crystal & space group & theory & remark & result \\
\hline
CaF2 & Fm-3m & PET-OMAD-S (machine-learned potential) & - & cell volume (12 atoms) 159.1 Å³ \\
Ga$_{5}$InRh$_{4}$Ru$_{2}$ & I4/mmm, No. 139 & HISS & - & cell volume 329.3 Å³; number of formula units Z 2 \\
wurtzite CdTe & P6$_{3}$mc, No. 186 & PBE+D3 & - & cell volume (Z = 2) 139.9 Å³ \\
Rb$_{2}$SeCl$_{4}$IBr & I4mm, No. 107 & PET-OMat-S+D3(BJ) (machine-learned potential) & - & cell volume (18 atoms) 562.7 Å³ \\
AlYMgGe$_{2}$ & P3m1, No. 156 & DFT (r2SCAN) & - & cell volume (Z = 1) 108.8 Å³ \\
Hg$_{2}$Pb$_{2}$S$_{3}$Se & P3m1, No. 156 & DFT (PBEsol) & - & cell volume 243.9 Å³; number of formula units Z 1; volume per atom 30.49 Å³ \\
Mg$_{2}$CaSb$_{2}$ & P$\bar{3}$m1, No. 164 & DFT (r2SCAN) & - & cell volume (Z = 1) 142.6 Å³ \\
RbK2YCl6 & R3 & r2SCAN+rVV10 & - & cell volume (hexagonal axes, 30 atoms) 996.3 Å³ \\
AgCo$_{2}$Zr$_{2}$ & P4/mbm, No. 127 & DFT (r2SCAN) & - & cell volume 166.8 Å³; number of formula units Z 2 \\
MoCaN$_{2}$ & P6$_{3}$/mmc, No. 194 & DFT (PBEsol) & - & cell volume 88.06 Å³; number of atoms in the cell 8; volume per atom 11.01 Å³ \\
Mg$_{2}$Cd$_{2}$SeTe$_{3}$ & P3m1, No. 156 & PET-OMAD-S (machine-learned potential) & - & cell volume 256.1 Å³; number of atoms in the cell 8 \\
KIBr$_{2}$ & Pnma, No. 62 & r2SCAN+rVV10 & - & cell volume 543.7 Å³; number of formula units Z 4 \\
BaLu3 & P4/mmm & DFT (PBEsol) & - & cell volume 128.4 Å³; number of formula units Z 1; volume per atom 32.11 Å³ \\
VNb$_{3}$Ta$_{2}$N$_{6}$ & P3, No. 143 & DFT (PBEsol) & - & cell volume 130.5 Å³; number of formula units Z 1 \\
triclinic MoO$_{3}$·H$_{2}$O & - & DFT (r2SCAN) & - & cell volume 158.9 Å³; number of formula units Z 2 \\
Cs2Mg2Zn6As5P & Fmm2 & DFT (r2SCAN) & - & cell volume 1521 Å³; number of formula units Z 4 \\
Nb2O5 & I4/mmm & DFT (PBEsol) & - & cell volume (14 atoms) 262.7 Å³ \\
Zn2SnGeN4 & Pmn21 & DFT (r2SCAN) & - & cell volume 197.3 Å³; number of formula units Z 2 \\
AgNaTeI$_{6}$ & R3, No. 146 & PET-OMat-S+D3(BJ) (machine-learned potential) & - & cell volume (hexagonal axes) 967.3 Å³; number of atoms in the cell 27; volume per atom 35.83 Å³ \\
TiErGe & P4/nmm, No. 129 & DFT (PBEsol) & - & cell volume (6 atoms) 122.2 Å³ \\
KMo2O6 & Fm-3m & DFT (r2SCAN) & - & cell volume (Z = 4) 457.2 Å³; volume per atom 12.70 Å³ \\
ScHfZr3 & Cm & hybrid DFT (HSE06) & - & cell volume 234.5 Å³; number of atoms in the cell 10 \\
BeSbO$_{2}$F & P2$_{1}$, No. 4 & rev-vdW-DF2 & - & cell volume (Z = 2) 129.1 Å³ \\
Zn$_{3}$Be$_{3}$SiGe$_{5}$As$_{12}$ & C2, No. 5 & PET-MAD-S 1.6 (machine-learned potential) & - & cell volume (Z = 2) 1012 Å³ \\
ZnGaAlO$_{4}$ & R3m, No. 160 & DFT (PBEsol) & - & cell volume (hexagonal axes) 217.2 Å³; number of formula units Z 3 \\
ZrBaO$_{3}$ & I4/mcm, No. 140 & rigid-ion Morse (force field) & doubtful & cell volume (20 atoms) 295.6 Å³ \\
GaZr$_{3}$C$_{2}$ & P6$_{3}$/mmc, No. 194 & DFT (r2SCAN) & - & cell volume (12 atoms) 188.8 Å³ \\
PbSeO$_{3}$ & P2$_{1}$/m, No. 11 & r2SCAN+rVV10 & - & cell volume 155.4 Å³; number of atoms in the cell 10 \\
GaAl3Sb4 & P-43m & r2SCAN+rVV10 & - & cell volume (8 atoms) 232.2 Å³ \\
In$_{3}$CuAg$_{4}$ & P3m1, No. 156 & SOGGA11 & - & cell volume 163.8 Å³; number of atoms in the cell 8; volume per atom 20.48 Å³ \\
GeNi$_{3}$Si$_{2}$ & P4mm, No. 99 & MACE-MPA-0 (machine-learned potential) & - & cell volume 77.17 Å³; number of atoms in the cell 6 \\
Heusler FeCo$_{2}$Ge & Fm$\bar{3}$m, No. 225 & DFT (r2SCAN) & - & cell volume (16 atoms) 185.5 Å³ \\